At the r2SCAN+rVV10 level, Mn2HfTe4 (C2/m) shows an elastic constant (C46) of 0.2 GPa.

According to r2SCAN+rVV10, a B2 TbMg(100)/bcc W(111) junction, coincidence cell 3 has a work of separation of 3.66 J/m², a shortest distance across of 2.69 Å and a contact potential of -1.35 eV.

At the r²SCAN level, CaIrO3F (Pca21) shows a density of 6.76 g/cm³, an energy above competing phases of 30 meV/atom and a cohesive energy of 5.19 eV/atom.

At the r2SCAN+rVV10 level, Fm-3m Al(100) on Pa-3 ZnSe2(100) shows a shortest distance across of 2.43 Å and an interface dipole of -0.881 eV.

According to r²SCAN, Pt2PdSb (P4/mmm) has a colour CIELAB (L*) of 83, a colour CIELAB (a*) of -4, a colour CIELAB (b*) of 2 and a colour CIELAB (C*) of 5.

At the r2SCAN+U level, Ba3Hf2VO9 (C2/m) (at 600 K) shows a cubic forces at classical thermal displacements percent of harmonic of 20, a four phonon percent of heat carrying phonons scattering of 11 and a tunnelling percent of conductivity of 24.

According to HSE06, Rb3Bi3US8 (R-3m) has a computed band gap of 2.22 eV.

According to rMS-RPBEl, BaZnInGa2 (Imm2) has an energy of formation of -0.39 eV per atom.